At the r2SCAN+D3(BJ) level, Al2SSe2 [Cc, No. 9] ((010)-plane biaxial strain: +2%) shows a lowest optical phonon at the zone centre (negative if imaginary) of 72.93 cm⁻¹, a mean electronic relative permittivity of 4.995 and a long-wavelength refractive index (mean over directions) of 2.235.
According to r2SCAN, Y2AlN3 [Immm, No. 71] ((010)-plane biaxial strain: +1.6%) has a lowest optical phonon at the zone centre (negative if imaginary) of -286.3 cm⁻¹, a mean electronic relative permittivity of 7.679 and a long-wavelength refractive index (mean over directions) of 2.771.
According to PET-MAD-S 1.6+D3(BJ) (machine-learned potential), polonium dioxide (PoO2) [Fm-3m, No. 225] ((001)-plane biaxial strain: +2%) has a lowest optical phonon at the zone centre (negative if imaginary) of -102.3 cm⁻¹.
According to r2SCAN, Rb2Li2SnO4 [C2/m, No. 12] has a lowest optical phonon at the zone centre (negative if imaginary) of 63.13 cm⁻¹, a mean electronic relative permittivity of 3.310 and a long-wavelength refractive index (mean over directions) of 1.819.
At the PBEsol level, K3HCl2 [P-3m1, No. 164] (under uniaxial strain of +1.5% in the [11-20] direction, other dimensions fixed) shows a lowest optical phonon at the zone centre (negative if imaginary) of 63.90 cm⁻¹, a mean electronic relative permittivity of 2.499 and a long-wavelength refractive index (mean over directions) of 1.581.
According to r2SCAN, LaY2LuO6 [P3m1] (-1.5% biaxial strain in the (0001) plane) has a lowest optical phonon at the zone centre (negative if imaginary) of 66.95 cm⁻¹, a mean electronic relative permittivity of 4.250, a long-wavelength refractive index (mean over directions) of 2.062 and a birefringence (extraordinary less ordinary index) of -0.054.
At the PBEsol level, Cd3ZnSTe3 [R3m] (+3% biaxial strain in the (11-20) plane, other dimensions held) shows a lowest optical phonon at the zone centre (negative if imaginary) of 26.98 cm⁻¹.
At the PBEsol level, TaMo8 [I4/mmm, No. 139] shows a lowest optical phonon at the zone centre (negative if imaginary) of 127.4 cm⁻¹.
According to MACE-MPA-0 (machine-learned potential), Ag2Ni5 [I4/mmm] has a lowest optical phonon at the zone centre (negative if imaginary) of 67.55 cm⁻¹.
At the PET-OMat-S (machine-learned potential) level, CoSn [P2_1/m, No. 11] shows a lowest optical phonon at the zone centre (negative if imaginary) of 117.1 cm⁻¹.
At the BEEF-vdW level, Be3CdS3Se [R3m, No. 160] shows a lowest optical phonon at the zone centre (negative if imaginary) of 44.65 cm⁻¹.
According to PBEsol, Sc6AlGaSi4 [C2/m, No. 12] ((001)-plane biaxial strain: -1.6%) has a lowest optical phonon at the zone centre (negative if imaginary) of 114.8 cm⁻¹.
At the PBEsol level, Ga7PSb6 [I-4m2] shows a lowest optical phonon at the zone centre (negative if imaginary) of 36.67 cm⁻¹.
At the PBEsol level, K2RbNbO4 [I-4, No. 82] shows a lowest optical phonon at the zone centre (negative if imaginary) of 70.44 cm⁻¹, a mean electronic relative permittivity of 2.598, a long-wavelength refractive index (mean over directions) of 1.612 and a birefringence (extraordinary less ordinary index) of 0.014.
At the PET-OMat-S+D3(BJ) (machine-learned potential) level, ZrPbO4 [I-4m2, No. 119] shows a lowest optical phonon at the zone centre (negative if imaginary) of 107.9 cm⁻¹, a mean lattice thermal conductivity at 300 K of 4.438 W/(m K), a lattice thermal conductivity across the c axis at 300 K of 5.596 W/(m K), a lattice thermal conductivity along the c axis at 300 K of 2.120 W/(m K) and a mean lattice thermal conductivity at 300 K with a single isotope of each element of 4.447 W/(m K).
At the PBEsol level, Mg3BN3 [P4/mmm] shows a lowest optical phonon at the zone centre (negative if imaginary) of 144.7 cm⁻¹, a mean lattice thermal conductivity at 300 K of 15.83 W/(m K), a lattice thermal conductivity across the c axis at 300 K of 18.28 W/(m K) and a mean lattice thermal conductivity at 300 K with a single isotope of each element of 16.31 W/(m K).
At the PBEsol level, cubic Laves phase NbCr2 (-0.8% axial strain in the [001] direction) shows a lowest optical phonon at the zone centre (negative if imaginary) of 194.4 cm⁻¹.
According to MACE-MPA-0 (machine-learned potential), FePTe [P21/c] has a lowest optical phonon at the zone centre (negative if imaginary) of 86.13 cm⁻¹.
At the r2SCAN level, Mg2CdNi3Zn2 [Immm] shows a lowest optical phonon at the zone centre (negative if imaginary) of 76.25 cm⁻¹.
According to HSE12s, Hf2Ni [I4/mcm, No. 140] has a lowest optical phonon at the zone centre (negative if imaginary) of 95.98 cm⁻¹.
At the rVV10 level, InGa3Te2S2 [P3m1, No. 156] ([1-100]–[11-20] shear strain: +1.12%) shows a lowest optical phonon at the zone centre (negative if imaginary) of 19.59 cm⁻¹.
According to LDA, PdInSn [P42/mmc] has a lowest optical phonon at the zone centre (negative if imaginary) of 81.78 cm⁻¹.
According to r2SCAN, RbMgSbBr6 [P312, No. 149] has a lowest optical phonon at the zone centre (negative if imaginary) of 26.86 cm⁻¹, a mean electronic relative permittivity of 3.302, a long-wavelength refractive index (mean over directions) of 1.817 and a birefringence (extraordinary less ordinary index) of -0.198.
According to PBEsol, Ti4CrGa3 [I4/mmm] has a lowest optical phonon at the zone centre (negative if imaginary) of 121.4 cm⁻¹.